Simulation summary

compound  space group  theory  result
Pt4GeSi3  R3m  GGA-PBE  conventional cell volume (hexagonal axes) 374.4 Å³; number of formula units Z 3; volume per atom 15.60 Å³
Na<sub>2</sub>PtI<sub>6</sub>  R-3  HSE06+D3(BJ)  conventional cell volume (hexagonal axes) 879.9 Å³; number of atoms in the cell 27
ZnAl<sub>2</sub>O<sub>4</sub> spinel  Fd-3m  GGA-PBE  volume of the conventional unit cell 546.8 Å³; number of atoms in the cell 56
FeCu<sub>2</sub>Ga<sub>3</sub>  P4/mmm  PET-OMat-S (machine-learned potential)  volume of the conventional unit cell 78.88 Å³; number of formula units Z 1; volume per atom 13.15 Å³
LiMgGa10O16  C2221  GGA-PBEsol  unit cell volume (112 atoms) 1147 Å³
CoPd<sub>5</sub>  P-6m2  EAM (force field)  cell volume (Z = 1) 85.78 Å³
Cd3Hg2SeTe4  R3m  GGA-PBEsol  conventional cell volume (hexagonal axes) 992.4 Å³; number of atoms in the cell 30; volume per atom 33.08 Å³
CsYHgTe3  Cmcm  HSEsol  cell volume (Z = 4) 873.4 Å³
CsRbV2N4  F-43m  GGA-PBEsol  volume of the conventional unit cell 561.9 Å³; number of formula units Z 4
SnGe<sub>3</sub>  R3m  PET-OMat-S (machine-learned potential)  conventional cell volume (hexagonal axes) 325.0 Å³; number of formula units Z 3; volume per atom 27.08 Å³
Ge<sub>3</sub>MoN<sub>4</sub>  P-6m2  r²SCAN  unit cell volume 114.6 Å³; number of atoms in the cell 8
CsHgI  P6<sub>3</sub>/mmc  GGA-PBE  unit cell volume (6 atoms) 304.1 Å³
InSc<sub>3</sub>O<sub>6</sub>  R3  GGA-PBEsol  unit cell volume (hexagonal axes) 357.2 Å³; number of formula units Z 3; volume per atom 11.91 Å³
Hf<sub>2</sub>ZrCo  Cmc2<sub>1</sub>  GGA-PBEsol  cell volume 298.0 Å³; number of atoms in the cell 16; volume per atom 18.62 Å³
Sc<sub>2</sub>TaSn<sub>2</sub>B<sub>4</sub>  P-6m2  r²SCAN  unit cell volume 126.4 Å³; number of atoms in the cell 9; volume per atom 14.04 Å³
InGa2As3  P63mc  PET-OMat-S (machine-learned potential)  volume of the unit cell (Z = 2) 309.2 Å³
Al<sub>2</sub>GeTe  I-42d  GGA-PBEsol  volume of the conventional unit cell (16 atoms) 425.0 Å³
SnTe  Cmcm  r2SCAN+rVV10  cell volume V 253.4 Å³; number of atoms in the cell 8
Ca<sub>3</sub>Pd<sub>2</sub>Cu<sub>7</sub>  R-3m  r²SCAN  volume of the unit cell (hexagonal axes, Z = 3) 586.1 Å³
MnCoPb  P63/mmc  GGA-PBE  conventional cell volume (6 atoms) 97.21 Å³
GePb<sub>3</sub>C<sub>3</sub>Sn  Cm  GGA-PBEsol  volume of the unit cell (Z = 2) 328.1 Å³; volume per atom 20.51 Å³
CsAgPoTe  P4/nmm  r2SCAN+rVV10  volume of the unit cell (Z = 2) 294.9 Å³
Cd<sub>3</sub>HgSe<sub>4</sub>  R3m  r²SCAN  volume of the unit cell (hexagonal axes) 696.5 Å³; number of formula units Z 3
VReGe<sub>2</sub>As<sub>2</sub>  P2<sub>1</sub>/m  r²SCAN  cell volume V (Z = 2) 193.1 Å³